tetragonal ScIrAu2 in No. 123 by r²SCAN -> real permittivity ε′ at 633 nm 0.61, ε″(633 nm) 49
Ba2Au3Al4Si in P-4m2 by r²SCAN -> real permittivity ε′ at 633 nm -4.8, ε″(633 nm) 18
tetragonal Nb3Ru4Zn in No. 139 by r²SCAN -> real permittivity ε′ at 633 nm 18, ε″(633 nm) 38
tetragonal Ba2Ag3InAl4 in No. 115 by r²SCAN -> real permittivity ε′ at 633 nm -7.1, ε″(633 nm) 16
tetragonal CrPd3Pt4 in No. 139 by r²SCAN -> real permittivity ε′ at 633 nm -19, ε″(633 nm) 27
tetragonal YNiBi2 in No. 129 by r²SCAN -> real permittivity ε′ at 633 nm 2.2, ε″(633 nm) 13
Ba2RhAg2 in C2/m by r²SCAN -> real permittivity ε′ at 633 nm 2.0, ε″(633 nm) 13
Ba2Bi3Sb2 in C2/m by r²SCAN+rVV10 -> real permittivity ε′ at 633 nm -2.2, ε″(633 nm) 20
YAu4Al8Si in I4/mmm by r²SCAN -> real permittivity ε′ at 633 nm 0.54, ε″(633 nm) 14
Ca2Zn2I in P63/mmc by r²SCAN+rVV10 -> real permittivity ε′ at 633 nm 0.85, ε″(633 nm) 6.2
orthorhombic Ru5Al6 in No. 71 by r²SCAN -> real permittivity ε′ at 633 nm -3.7, ε″(633 nm) 18
orthorhombic Cu5Al2 in No. 66 by r²SCAN -> real permittivity ε′ at 633 nm -15, ε″(633 nm) 9.6
orthorhombic Mn5SiP2 in No. 71 by r²SCAN -> real permittivity ε′ at 633 nm 0.20, ε″(633 nm) 19
Hf2Au2Zn15 in R-3m by r²SCAN -> real permittivity ε′ at 633 nm 0.93, ε″(633 nm) 23
orthorhombic La2Re3B7 in No. 54 by r²SCAN -> real permittivity ε′ at 633 nm 7.2, ε″(633 nm) 22
rhombohedral Nb3V8Ru in No. 160 by r²SCAN -> real permittivity ε′ at 633 nm -1.2, ε″(633 nm) 37
rhombohedral CuZnS2 in No. 160 by r²SCAN -> real permittivity ε′ at 633 nm -0.22, ε″(633 nm) 0.57
tetragonal Pd9Bi2Sb in No. 123 by r²SCAN -> real permittivity ε′ at 633 nm -7.4, ε″(633 nm) 35
hexagonal Sc5Sn3Se in No. 193 by r²SCAN -> real permittivity ε′ at 633 nm 5.0, ε″(633 nm) 20
hexagonal Zr2GaN in No. 194 by r²SCAN -> real permittivity ε′ at 633 nm 5.8, ε″(633 nm) 22
tetragonal NbWMo2 in No. 123 by r²SCAN -> real permittivity ε′ at 633 nm -2.7, ε″(633 nm) 23
Hf2Ta2Ir in I4/mmm by r²SCAN -> real permittivity ε′ at 633 nm -0.22, ε″(633 nm) 21
tetragonal YRuIrSi2 in No. 119 by r²SCAN -> real permittivity ε′ at 633 nm 5.2, ε″(633 nm) 15
tetragonal Au4In3 in No. 139 by r²SCAN -> real permittivity ε′ at 633 nm -19, ε″(633 nm) 22